- Cl1 Hg2 Sb3 (C2/c): vdW-DF3-opt2 density ρ 7.17 g/cm3
- C4 Th3 Zr1 (R3̄m): hybrid DFT (HSE06) density ρ 9.88 g/cm3, E_compound − E_competing phases 117 meV atom⁻¹
- Hf3Mo9N16 (P2/m): DFT (r2SCAN) density ρ 8.63 g/cm3, atomization energy per atom 6.17 eV/atom, density of states at the Fermi level 0.047 per eV per atom
- Ag1 Bi2 Rb1 Sn1 (I4/mmm): DFT (r2SCAN) density ρ 7.20 g/cm3, E_compound − E_competing phases 121 meV atom⁻¹, atomization energy per atom 2.38 eV/atom, density of states at the Fermi level 0.43 per eV per atom
- Sc4PdTe (Pnma): DFT (r2SCAN) density ρ 5.23 g/cm3, E_compound − E_competing phases 18 meV atom⁻¹, atomization energy per atom 4.52 eV/atom, density of states at the Fermi level 0.76 per eV per atom
- Co1 Ga2 Gd1 (Cmmm): BEEF-vdW density ρ 7.89 g/cm3, E_compound − E_competing phases -30 meV atom⁻¹, density of states at the Fermi level 0.82 per eV per atom
- glassy BSiOx (B:Si = 50:50): r²SCAN+rVV10 (remark: a learned potential made the glass) density ρ 2.016 g/cm3, Young's modulus 35.546 GPa, ⟨CN_cation⟩ 3.500, mean bond length ⟨d⟩ 1.511 angstrom, formation energy E_f -2.744 eV/atom
- MgPt2Al (P4/mmm): DFT (r2SCAN) density ρ 12.41 g/cm3, E_compound − E_competing phases 32 meV atom⁻¹, atomization energy per atom 5.16 eV/atom, density of states at the Fermi level 0.21 per eV per atom
- CrVTe4 (P21/c): r²SCAN+rVV10 density ρ 6.66 g/cm3, E_compound − E_competing phases 17 meV atom⁻¹, atomization energy per atom 3.56 eV/atom
- glassy Ge–Se–S (16 at.% Ge, 75 at.% Se and 9 at.% S): r²SCAN+rVV10 (remark: a learned potential made the glass) density ρ 3.96 g/cm3
- NaLi3Mg6W10N20 (Pmm2): DFT (r2SCAN) density ρ 9.77 g/cm3, E_compound − E_competing phases 27 meV atom⁻¹, atomization energy per atom 5.72 eV/atom, density of states at the Fermi level 0.20 per eV per atom
- K1 S3 U1 (P6₃/mmc): DFT (r2SCAN) density ρ 4.13 g/cm3, E_compound − E_competing phases 44 meV atom⁻¹, atomization energy per atom 4.63 eV/atom
- CuScSe2 (C2/m): r²SCAN+rVV10 density ρ 5.42 g/cm3, E_compound − E_competing phases -3 meV atom⁻¹, atomization energy per atom 4.72 eV/atom; vs measured: CuScSe2 (trigonal, P-3): density = 5.39 g/cm³ (X-ray)
- ordered YIn₀.₅Al₀.₅ (Amm2): DFT (r2SCAN) density ρ 4.929 g/cm3, mean distance to the closest neighbouring atom 2.966 angstrom, a 4.255 angstrom, b lattice parameter 4.490 angstrom, unit-cell parameter c 11.27 angstrom, average nearest-neighbor distance at the 9-coordinate Al site 3.114 angstrom
- glassy Ge–As–Te–Se (29 at.% Ge, 21 at.% As, 42 at.% Te and 8 at.% Se): r²SCAN+rVV10 (remark: a learned potential made the glass) density ρ 5.14 g/cm3
- Be15 Ge16 P32 Sn1 (P4̄): hybrid DFT (HSE06) density ρ 3.54 g/cm3, E_compound − E_competing phases 39 meV atom⁻¹
- Au1 O1 Sc1 (P1̄): DFT (r2SCAN) density ρ 9.59 g/cm3, E_compound − E_competing phases 100 meV atom⁻¹, atomization energy per atom 5.78 eV/atom, density of states at the Fermi level 0.19 per eV per atom
- glassy LaSiAlOx (La:Si:Al = 45:39:16): a learned potential density ρ 4.416 g/cm3, number of atoms per unit volume 68.333 atoms/nm³, ⟨CN_cation⟩ 5.461
- Al2 Se1 Te2 (Imm2): DFT (r2SCAN) density ρ 4.21 g/cm3, E_compound − E_competing phases 28 meV atom⁻¹, atomization energy per atom 3.54 eV/atom
- chalcopyrite MgGeP₂: DFT (r2SCAN) density ρ 2.99 g/cm3, E_compound − E_competing phases 5 meV atom⁻¹, atomization energy per atom 3.50 eV/atom; vs measured: MgGeP2 (sphalerite, F-43m): density = 2.92 g/cm³ (298 K, X-ray)
- B1 CaTe, at p = 1.5 GPa: DFT (r2SCAN) density ρ 4.440 g/cm3, mean distance to the closest neighbouring atom 3.153 angstrom, min. NN distance for Ca 3.153 angstrom; vs measured: CaTe (B1, Fm-3m) at ambient pressure: density = 4.33 g/cm³
- glassy Sb–Te–Se (23 at.% Sb, 38 at.% Te and 39 at.% Se): r²SCAN+rVV10 (remark: a learned potential made the glass) density ρ 5.42 g/cm3
- Al2Ge3N4 (Pca21): DFT (r2SCAN) density ρ 4.52 g/cm3, E_compound − E_competing phases 90 meV atom⁻¹, atomization energy per atom 4.92 eV/atom
- Na3SmBr6 (R3): r²SCAN+rVV10 density ρ 3.80 g/cm3, E_compound − E_competing phases 25 meV atom⁻¹
- post-aragonite SrCO₃: DFT (r2SCAN) density ρ 4.22 g/cm3, E_compound − E_competing phases 91 meV atom⁻¹, atomization energy per atom 5.96 eV/atom; vs measured: SrCO3 (Pnma): density = 3.7 g/cm³ (288 to 298 K)
- V2F9 (Cc): r²SCAN+U+rVV10 density ρ 3.45 g/cm3, E_compound − E_competing phases 24 meV atom⁻¹
- Ba2TiO4 (P21/c): DFT (r2SCAN) density ρ 5.16 g/cm3, E_compound − E_competing phases -21 meV atom⁻¹, atomization energy per atom 6.16 eV/atom; vs measured: density = 5.3 g/cm³ (pycnometric)
- Al2 Y1 Zn10 (Fmmm): DFT (r2SCAN) density ρ 6.57 g/cm3, E_compound − E_competing phases 23 meV atom⁻¹, atomization energy per atom 2.19 eV/atom, density of states at the Fermi level 0.22 per eV per atom
- Ga3 Y5 (I4/mcm): DFT (r2SCAN) density ρ 5.24 g/cm3, E_compound − E_competing phases 10 meV atom⁻¹, atomization energy per atom 4.24 eV/atom
- CaRuGa2 (Cmcm): DFT (r2SCAN) density ρ 6.10 g/cm3
- Ca3 Pd1 Zn2 (Pnma): DFT (r2SCAN) density ρ 3.80 g/cm3, E_compound − E_competing phases 16 meV atom⁻¹, atomization energy per atom 2.63 eV/atom, density of states at the Fermi level 0.64 per eV per atom
- A15 Ti₃Ir, under uniaxial strain of -1% in the [001] direction: DFT (r2SCAN) density ρ 8.946 g/cm3, mean distance to the closest neighbouring atom 2.565 angstrom, minimum first-shell distance around Ti 2.473 angstrom, longest Ti–neighbour distance in the first coordination sphere 3.067 angstrom, mean transverse strain ε_trans 0.493 %